Be₃Cd₂Zn₂Te₇ in R3m, No. 160 was studied in DFT-PBEsol, where its volume of the unit cell (hexagonal axes, 42 atoms) equals 1134 Å³ and its volume per atom equals 27.00 Å³.

cubic perovskite barium titanate was studied in DFT-HSE06, where its volume of the unit cell (5 atoms) equals 62.90 Å³ and its volume per atom equals 12.58 Å³.